interface between Rh (001) and Ta2O5 (111) by r2SCAN+rVV10 (remark: this method failed a lab check: a work of adhesion's change between two substrates) -> work of separation 1.43 J/m2, work of adhesion (capped at twice the metal surface energy) 1.43 J/m2, contact angle θ 122 degrees
CaCo3V4O12 in P1 by DFT-HSE06 -> calculated Eg^dir 2.35 eV
LaCu2P2 in P4/nmm, (100) surface, 4.2 Å film by DFT-HSE06 -> calculated Eg 0.00 eV
HfAuZn11 in C2/m, no. 12 by DFT-r2SCAN -> ρλ product along the least favorable axis 22.8 ×10⁻¹⁶ Ω m²
Mn4AlGa3Ge4 in I4mm, no. 107 by PET-OMat-S (machine-learned potential) -> E_f -0.16 eV/atom
Hf2V3Pt in R-3m, no. 166 by DFT (LDA) (remark: doubtful: it includes the strain energy of another functional's geometry) -> E_f -0.44 eV/atom
Zn2Sn2As3N in C2, no. 5 by DFT-r2SCAN -> n(As 4s) per atom summed over filled states 1.7, EF-referenced center of mass of the occupied As 4s partial DOS -10.75 eV, n(As 4p) per atom summed over filled states 4.0, EF-referenced center of mass of the occupied As 4p partial DOS -2.72 eV, n(N 2p) per atom summed over filled states 4.4, EF-referenced center of mass of the occupied N 2p partial DOS -4.00 eV
Sc2SbO in Pmmn by r2SCAN with the coupling to phonons -> r2SCAN Sommerfeld coefficient 5.18 mJ/(mol K²)
Fr2KGdF6 in P-1 by DFT-r2SCAN -> Js 0.37 T
ordered Ge0.3125Si0.6875 in P1, no. 1, (010) surface, top layer Ge, then Ge, Si and Si, from the bulk band edges by DFT-r2SCAN -> surface electron affinity 4.00 eV
CdSb2 in Pna2_1, no. 33 by DFT-r2SCAN -> band gap Eg neglecting spin-orbit coupling (r2SCAN) 0.94 eV
ZrTaSe4 in P-3m1, no. 164, substitutional bismuth on the selenium site (next to 3 Ta), substitution level 1/16 by optB88-vdW (remark: doubtful: it includes the strain energy of another functional's geometry) -> substitutional energy 1.93 eV
interface between Au (111) and quartz-type GeO2 (0001) by r2SCAN+rVV10 -> separation between the metal and substrate slabs 2.98 Å
KPt3O6 in Cmmm, no. 65 by DFT-HSE06 -> calculated Eg 0.00 eV
CaY2Zn9 in R-3m, no. 166 by DFT-r2SCAN -> nearest-neighbour Zn–Zn distance 2.60 Å, closest Y–Zn contact distance 3.11 Å, closest Ca–Zn contact distance 3.13 Å
B3 ZnO by r2SCAN+rVV10 -> shear modulus of elasticity 39 GPa, E 108 GPa; vs measured: ZnO (P63mc): Young's modulus = 120 GPa (303 K); ZnO (wurtzite, P63mc): shear modulus = 46 GPa (Voigt average from measured single-crystal stiffnesses)